Calculated properties

## KScTe$_{2}$ (space group R-3m)
r2SCAN meta-GGA results
cell volume per atom: 33 Å³/atom

## O$_{8}$Sr$_{2}$Zr$_{3}$ (space group C2/m)
r²SCAN shifted to the HSE06 gap results
direct absorption onset at α = 1 μm⁻¹: 5.84 eV
calculated absorption onset relative to the band gap: 0.34 eV
direct absorption onset at α = 10 μm⁻¹: 6.08 eV
absorption coefficient at 589 nm from direct transitions: 0.00 per μm
ideal solar cell efficiency η (thickness L = 0.5 μm, direct absorption): 0.0 %

## La2SnSi3Sb2 (space group Fmmm)
DFT (PBEsol) results
remark: doubtful: the cell and its end members may not have kept one structure
LaSn$_{2}$Sb–LaSi$_{2}$Sb mixing energy (P4/mmm endmembers as reference): 33.40 meV atom⁻¹

## an amorphous solid of 27.4% PbO, 3.9% Bi2O3, 68.7% SiO2 by moles
r²SCAN+rVV10 results
remark: a learned potential made the glass; this method failed its lab check; its conductivities tend to be low
κ$_{AF}$ at 300 K: 0.520 W m⁻¹ K⁻¹
thermal diffusivity α at 300 K: 0.295 mm²/s

## AuIrS2 (space group R-3m)
DFT (PBEsol) results
m$_{h}$* (harmonic average over directions): 0.587 m0
modulus of rigidity (Hill average): 38.83 GPa
Hill Young's modulus E$_{H}$: 106.3 GPa
elastic modulus C$_{11}$: 176.1 GPa
elastic modulus C$_{12}$: 78.29 GPa

## double perovskite barium indium tantalate, indium vacancy defect
HSE06 hybrid DFT results
(3+/2+) charge transition level below the CBM: 4.87 eV

## ordered SnSi$_{1.5}$Ge$_{0.5}$C$_{2}$ (space group I-4m2)
DFT (PBEsol) results
calculated band gap: 0.0 eV

## tantalum oxyphosphate (space group Pnma)
r2SCAN meta-GGA results
remark: has imaginary modes; without LO-TO splitting
top zone-centre optical mode: 1240 cm^-1

## GdKS$_{2}$(10-17) (space group R-3m)
r2SCAN meta-GGA results
E$_{surf}$: 0.5 J m-2

## Bi$_{3}$Se$_{4}$(0001) [R-3m]/BN(0001) [P6$_{3}$/mmc]
r²SCAN+rVV10 results
shortest nearest-neighbor distance across the interface: 3.58 angstrom
interfacial dipole: 0.21 eV

## La3TiSb5 (space group P63/mcm), (10-11) surface, ending in La over Sb
r²SCAN+rVV10 results
work function Φ: 3.7 eV

## K$_{3}$O$_{3}$SV (space group P2$_{1}$/m)
r2SCAN meta-GGA results
S quadrupolar coupling constant C$_{Q}$ (absolute value): 6.82 MHz
highest ν$_{NQR}$(S): 3.43 MHz

## NiAs-type IrSn (space group P63/mmc), +0.5% biaxial strain in the (11-20) plane
r2SCAN meta-GGA results
out-of-plane strain normal to (11-20): -0.659 %

## RbLiNbBr6 (space group P-31c)
r²SCAN+rVV10 results
CBM effective mass: 13.00 m0

## Eu5Ru2O12 (space group C2/m)
HSE06 hybrid DFT results
ε$_{∞}$: 5.66
index of refraction (n): 2.38
birefringence: 0.743
optical reflectivity at photon energies below E$_{g}$: 0.166
electronic contribution to the polarizability: 38.1 Å³ per formula unit

## L21 AlCu$_{2}$Zn
r2SCAN meta-GGA results
modulus of rigidity: 53.6 GPa
Young's modulus: 142 GPa
Poisson ratio (ν): 0.33
D$_{calc}$: 7.21 g/cm3
modulus of hydrostatic compression: 137 GPa
universal anisotropy index A^U: 6.6